Simulation summary

r2SCAN gives Sc₆Ba₅O₁₄ [No. 36] a cell volume V (100 atoms) of 1839 Å³.
r2SCAN+rVV10 gives TiPu₃K₄Te₈ [No. 166] a volume of the unit cell (hexagonal axes) of 1681 Å³, a number of formula units Z of 3 and a volume per atom of 35.02 Å³.
optB88-vdW gives Ni₆SbTe₂ [No. 107] a unit-cell volume (18 atoms) of 281.7 Å³.
PBEsol gives ordered KI₀.₂₅Cl₀.₇₅ [No. 221] a unit cell volume of 274.7 Å³ and a number of atoms in the cell of 8.